When the (100) surface of CaRhSi (space group #129) (slab thickness = 4.1 Å) is calculated with mBEEF, the density of states within about 0.2 eV of the Fermi energy is 0.885 states/eV per atom. We ran DFT (PBEsol) on BaCu3 (space group #166) and found that its density of states within about 0.2 eV of the Fermi energy is 0.475 states/eV per atom, its Drude plasma energy ħω_p averaged over directions is 4.119 eV, its bare in-plane plasma frequency ω_p,ab is 4.704 eV, its free-carrier plasma energy in the c direction is 2.579 eV, its ρ_0λ averaged over transport directions is 17.20 10⁻¹⁶ Ω m² and its ab-plane ρ × λ is 14.25 10⁻¹⁶ Ω m². When HfMoZn4 (space group #216) is calculated with DFT (PBEsol), the density of states within about 0.2 eV of the Fermi energy is 0.473 states/eV per atom, the Hill shear modulus is 91.83 GPa, the VRH-averaged elastic modulus E is 230.2 GPa, the elastic modulus C11 is 278.9 GPa, the elastic modulus C12 is 93.98 GPa and the elastic modulus C44 is 91.40 GPa. We ran rMS-RPBEl on NiSbSn (space group #166) (biaxially strained by -1.5% in the (0001) plane) and found that its density of states within about 0.2 eV of the Fermi energy is 0.533 states/eV per atom. When Pd5ZnAs (space group P4/mmm) (on the lattice of Pd5ZnP) is calculated with DFT (PBEsol), the density of states within about 0.2 eV of the Fermi energy is 0.404 states/eV per atom. We ran hybrid DFT (HSE06) on VWN2 (space group #25) and found that its density of states within about 0.2 eV of the Fermi energy is 0.360 states/eV per atom and its average Fermi velocity is 5.451 10⁵ m/s. We ran SCAN on MgScSe2 (space group R-3m) and found that its density of states within about 0.2 eV of the Fermi energy is 0.522 states/eV per atom and its average Fermi velocity is 3.854 10⁵ m/s.